Computed values

WOs3 (Pmmn) was studied in DFT (r2SCAN), where its total magnetic moment equals 0.00 μB/formula unit.
MoTaN2 (P6_3/mmc) was studied in DFT (r2SCAN), where its total magnetic moment per formula unit equals 0.00 μ_B.
Within r²SCAN+rVV10, sodium yttrium chloride (Na3YCl6) (Fddd) is found to have a magnetic moment per formula unit of 0.00 μB.
Within DFT (PBEsol), CsPbClF2 (P3m1) is found to have a net magnetic moment of 0.00 μB per formula unit.
zinc blende mercury selenide (F-43m) was studied in DFT (r2SCAN), where its net magnetic moment equals 0.00 μB per formula unit.
Ru3Si7 (Im-3m) was studied in DFT (PBEsol), where its total magnetic moment per formula unit equals 0.00 μ_B.
Within hybrid DFT (HSE06), MoNiO3 (R-3) (remark: another spin order may be lower) is found to have a net moment per formula unit of 1.0 μB.
Within DFT (PBE), Fe2YLaI (P3m1) is found to have a total spin moment per formula unit of 2.01 μB.
Within rev-vdW-DF2, PbMnTi (P6_3/mmc) (remark: doubtful; another spin order may be lower) is found to have a total moment μ_tot of 2.25 μB per formula unit.
Zr6GaN3 (P2_1/m) was studied in DFT (LDA), where its magnetic moment equals 0.00 μB/formula unit.
Within DFT (r2SCAN), LaGdO2 (R-3m) (remark: other calculations of this phase find no net moment) is found to have a total magnetic moment of 6.87 μB per formula unit.
Within HSE03, Mn2SnAl (P4/mmm) (remark: another spin order may be lower) is found to have a magnetic moment of 6.83 μB per formula unit.
Within HSE12s, HfCrCN (I-4m2) (remark: another spin order may be lower) is found to have a magnetic moment of 2.89 μB/formula unit.
ZnCuO2 (Pnnm) was studied in r²SCAN+U, where its total moment μ_tot equals 0.00 μB per formula unit.
Within DFT (r2SCAN), Al2BeBa2Si3O12 (R3) is found to have a total moment μ_tot of 0.00 μB per formula unit.
wurtsalt ZrZnN2 was studied in r²SCAN+rVV10, where its total spin moment equals 0.00 μB per formula unit.